{"formula": "GaAl(PO4)2", "sg": "C2", "xc": "r²SCAN", "longitudinal e_max [C/m²]": 0.27, "maximum longitudinal piezoelectric strain coefficient [pC/N]": 3.7, "largest shear piezoelectric strain coefficient [pC/N]": 6.8, "hydrostatic d coefficient magnitude [pC/N]": 0.8, "longitudinal piezoelectric g constant maximised over direction [mV m/N]": 92.3, "maximum thickness-mode electromechanical coupling coefficient k_t² [%]": 3.9}
{"formula": "Zn2MoO4(SeO3)", "sg": "P21", "xc": "r²SCAN", "longitudinal e_max [C/m²]": 0.39, "maximum longitudinal piezoelectric strain coefficient [pC/N]": 10.2, "largest shear piezoelectric strain coefficient [pC/N]": 11.6, "hydrostatic d coefficient magnitude [pC/N]": 6.1, "longitudinal piezoelectric g constant maximised over direction [mV m/N]": 125, "maximum thickness-mode electromechanical coupling coefficient k_t² [%]": 3.5}
{"formula": "AlCa2GaO5", "sg": "Ima2, no. 46", "xc": "r²SCAN", "longitudinal e_max [C/m²]": 0.76, "maximum longitudinal piezoelectric strain coefficient [pC/N]": 4.8, "largest shear piezoelectric strain coefficient [pC/N]": 8.7, "hydrostatic d coefficient magnitude [pC/N]": 0.8, "longitudinal piezoelectric g constant maximised over direction [mV m/N]": 35.5, "maximum thickness-mode electromechanical coupling coefficient k_t² [%]": 1.7}
{"formula": "La3AsS6", "sg": "Cmc21", "xc": "r2SCAN+rVV10 and r2SCAN", "longitudinal e_max [C/m²]": 0.69, "maximum longitudinal piezoelectric strain coefficient [pC/N]": 12.0, "largest shear piezoelectric strain coefficient [pC/N]": 11.8, "hydrostatic d coefficient magnitude [pC/N]": 7.0, "longitudinal piezoelectric g constant maximised over direction [mV m/N]": 95.8, "maximum thickness-mode electromechanical coupling coefficient k_t² [%]": 5.6}
{"formula": "ClCsF3Sb", "sg": "I-42m, no. 121", "xc": "r²SCAN", "longitudinal e_max [C/m²]": 0.33, "hydrostatic d coefficient magnitude [pC/N]": 0.0}
{"formula": "CrO4Sm", "sg": "I4122, no. 98", "xc": "r2SCAN+U and HSE06", "longitudinal e_max [C/m²]": 0.00, "maximum longitudinal piezoelectric strain coefficient [pC/N]": 0.0, "largest shear piezoelectric strain coefficient [pC/N]": 3.1, "hydrostatic d coefficient magnitude [pC/N]": 0.0, "longitudinal piezoelectric g constant maximised over direction [mV m/N]": 0.0, "maximum thickness-mode electromechanical coupling coefficient k_t² [%]": 0.0}
{"formula": "BaAu2SiS4", "sg": "I222", "xc": "r2SCAN+rVV10 and r2SCAN", "longitudinal e_max [C/m²]": 0.05, "hydrostatic d coefficient magnitude [pC/N]": 0.0, "maximum thickness-mode electromechanical coupling coefficient k_t² [%]": 0.1, "peak electromechanical coupling k² of the shear thickness mode [%]": 1.0, "maximum e31,f of a clamped film [C/m²]": 0.18, "maximum energy harvesting figure of merit [GPa]": 0.31}
{"formula": "BiSiF7", "sg": "P21", "xc": "r²SCAN", "longitudinal e_max [C/m²]": 0.66, "maximum longitudinal piezoelectric strain coefficient [pC/N]": 10.2, "largest shear piezoelectric strain coefficient [pC/N]": 9.4, "hydrostatic d coefficient magnitude [pC/N]": 9.4, "longitudinal piezoelectric g constant maximised over direction [mV m/N]": 100, "maximum thickness-mode electromechanical coupling coefficient k_t² [%]": 6.1}
{"formula": "C6H6CaCl2N2O", "sg": "Pc, no. 7", "xc": "r2SCAN+rVV10 and r2SCAN", "longitudinal e_max [C/m²]": 0.08, "hydrostatic d coefficient magnitude [pC/N]": 2.6, "maximum thickness-mode electromechanical coupling coefficient k_t² [%]": 0.7, "peak electromechanical coupling k² of the shear thickness mode [%]": 0.6, "maximum e31,f of a clamped film [C/m²]": 0.08, "maximum energy harvesting figure of merit [GPa]": 0.19}
{"formula": "BaLa4O13Si3", "sg": "P63, no. 173", "xc": "r²SCAN", "longitudinal e_max [C/m²]": 0.21, "maximum longitudinal piezoelectric strain coefficient [pC/N]": 2.1, "hydrostatic d coefficient magnitude [pC/N]": 0.1, "longitudinal piezoelectric g constant maximised over direction [mV m/N]": 11.9, "maximum thickness-mode electromechanical coupling coefficient k_t² [%]": 0.1, "peak electromechanical coupling k² of the shear thickness mode [%]": 0.7}
{"formula": "O5SiZn2", "sg": "Imm2, no. 44", "xc": "r²SCAN", "longitudinal e_max [C/m²]": 0.42, "maximum longitudinal piezoelectric strain coefficient [pC/N]": 5.2, "largest shear piezoelectric strain coefficient [pC/N]": 7.6, "hydrostatic d coefficient magnitude [pC/N]": 0.6, "longitudinal piezoelectric g constant maximised over direction [mV m/N]": 100, "maximum thickness-mode electromechanical coupling coefficient k_t² [%]": 2.6}
{"formula": "CuO9P3", "sg": "Cc, no. 9", "xc": "r2SCAN and HSE06", "longitudinal e_max [C/m²]": 0.18, "maximum longitudinal piezoelectric strain coefficient [pC/N]": 1.4, "largest shear piezoelectric strain coefficient [pC/N]": 2.2, "hydrostatic d coefficient magnitude [pC/N]": 0.9, "longitudinal piezoelectric g constant maximised over direction [mV m/N]": 22.9, "maximum thickness-mode electromechanical coupling coefficient k_t² [%]": 0.3}
{"formula": "In2NiO6Sn", "sg": "R3, no. 146", "xc": "r2SCAN+U and HSE06", "longitudinal e_max [C/m²]": 0.85, "maximum longitudinal piezoelectric strain coefficient [pC/N]": 4.4, "largest shear piezoelectric strain coefficient [pC/N]": 4.6, "hydrostatic d coefficient magnitude [pC/N]": 3.0, "longitudinal piezoelectric g constant maximised over direction [mV m/N]": 37.4, "maximum thickness-mode electromechanical coupling coefficient k_t² [%]": 2.7}